* cubic NbFe2 [Fd-3m, No. 227]: r2SCAN meta-GGA conventional cell volume (24 atoms) 327.8 Å³, volume per atom 13.66 Å³
* monoclinic Ba2LaZrO6 [C2/m, No. 12]: HSE06 hybrid DFT conventional cell volume (20 atoms) 335.4 Å³
* GeSi2 [P2/m]: r2SCAN meta-GGA conventional cell volume 251.3 Å³, number of formula units Z 4
* Na2FeO4 [Fd-3m]: r2SCAN+U conventional cell volume 685.4 Å³, number of atoms in the cell 56
* Ba2ZrTiO6 [Pmm2]: GGA-PBEsol conventional cell volume 137.4 Å³, number of formula units Z 1
* orthorhombic ordered K0.2Na0.8Cl [Immm, No. 71]: HSE06 hybrid DFT conventional cell volume 491.3 Å³, number of atoms in the cell 20
* rhombohedral MnPt3O8 [R-3m, No. 166]: r2SCAN+rVV10 conventional cell volume (hexagonal axes) 412.9 Å³, number of formula units Z 3, volume per atom 11.47 Å³
* tetragonal Ru2CoPt4Al [P4/mmm, No. 123]: PET-OMat-S (machine-learned potential) (remark: not the ground state) conventional cell volume (8 atoms) 115.0 Å³, volume per atom 14.38 Å³
* rhombohedral ScGaN2 [R-3m, No. 166]: GGA-PBE conventional cell volume (hexagonal axes) 127.8 Å³, number of formula units Z 3
* monoclinic Hg6TeSSe4 [Cm, No. 8]: SOGGA conventional cell volume 693.3 Å³, number of atoms in the cell 24
* W12Pt2AgAl [P2/m]: GGA-PBE conventional cell volume 255.7 Å³, number of atoms in the cell 16, volume per atom 15.98 Å³
* triclinic (PH2F2)(BF4) [P1, No. 1]: r2SCAN+rVV10 conventional cell volume 110.7 Å³, number of atoms in the cell 10
* orthorhombic Ta5Tl3 [Cmmm, No. 65]: PET-OMat-S (machine-learned potential) conventional cell volume (Z = 2) 316.7 Å³
* cubic Mg6TlGaN [F-43m, No. 216]: AM05 conventional cell volume 663.1 Å³, number of formula units Z 4, volume per atom 18.42 Å³
* monoclinic ScB2N3 [C2/m, No. 12]: PET-OMAD-S (machine-learned potential) conventional cell volume 210.1 Å³, number of atoms in the cell 24
* tetragonal GaMoO(AsO4)2 [P4cc, No. 103]: r2SCAN+U conventional cell volume (52 atoms) 724.4 Å³, volume per atom 13.93 Å³
* rhombohedral GeSc2TiO6 [R3, No. 146]: MACE-MPA-0 (machine-learned potential) conventional cell volume (hexagonal axes, Z = 3) 366.3 Å³
* Mg2FeTcO6 [R3]: r2SCAN+U conventional cell volume (hexagonal axes) 309.3 Å³, number of atoms in the cell 30
* trigonal CaBiAsO6 [P312, No. 149]: r2SCAN meta-GGA conventional cell volume (9 atoms) 117.9 Å³, volume per atom 13.10 Å³
* W2SeSO8 [Cm]: HSE06 hybrid DFT conventional cell volume (Z = 2) 318.9 Å³
* AlBN2 [R3m]: GGA-PBE conventional cell volume (hexagonal axes, Z = 3) 100.1 Å³
* cubic Pt3Bi2Se2 [I2_13, No. 199]: r2SCAN meta-GGA conventional cell volume (Z = 4) 637.8 Å³
* trigonal ordered Cd0.5Mg0.5S0.5Se0.5 [P3m1, No. 156]: PET-OMAD-S (machine-learned potential) conventional cell volume 101.4 Å³, number of atoms in the cell 4, volume per atom 25.36 Å³
* triclinic C6H5FN2 [P-1, No. 2]: r2SCAN+D4 conventional cell volume (28 atoms) 282.7 Å³